crystal	symmetry	system	theory	magnetization M [μ_B/atom]
HgFe2Br8	C2/m	-	r²SCAN+U+rVV10	0.00
Mo2NCl7	P-1	-	r²SCAN+U+rVV10	0.20
RhCo2Ni8	C2/m	-2.4% biaxial strain in the (010) plane	DFT (r2SCAN)	0.93
AlCuAgMn	F4̄3m	-2% biaxial strain in the (001) plane	mBEEF	0.99
LaMnSbO6	P312	-	PBEsol+SOC	0.33
Ra3Ba4AcCoHf7O24	P3	-	DFT (r2SCAN)	0.00
Co₅Ba₅O₁₄	C2	-	r²SCAN+U	0.38
PbCo₂Fe	Fm3̄m	on the lattice of FeCo2Ga	WC	1.21
Mo2Te3Se	P3m1	-	HSE06+D3	0.00
Bi₆BaO	R3̄m	-	DFT (r2SCAN)	0.00
NiPt2Au	R-3m	-	DFT (r2SCAN)	0.39
Tl3Pb2NpTe6	C2/m	-	r²SCAN+rVV10	0.25
TiMg₃O₅	P1̄	-	DFT (r2SCAN)	0.00
B3N3I2	Cm	-	r²SCAN+rVV10	0.00
FeMnVSi	F4̄3m	-	DFT (r2SCAN)	0.00
Li3Sc2USe6	C2/m	-	DFT (r2SCAN)	0.00
PtLa₃	Cmcm	-	DFT (r2SCAN)	0.01
Ni₃Co₃IrMo	P4̄m2	-	WC	0.43
AgCaSb	Pnma	-	r²SCAN+rVV10	0.00
PAt3O4	P4/nmm	-	r²SCAN+rVV10	0.00
CdCu₂GeTe₂Se₂	Fmm2	-	DFT (r2SCAN)	0.00
CeFe3B2	Cmmm	-	DFT (r2SCAN)	0.45
ReNb₂Hf	Fm3̄m	-	DFT (r2SCAN)	0.00
MnNb₃Ta₄	P4/mmm	-	DFT (r2SCAN)	0.00